First-principles data

rhombohedral CuNd₃BaTe₄ in R3m, No. 160 by r2SCAN → redness minus yellowness (a* − b*) -2.0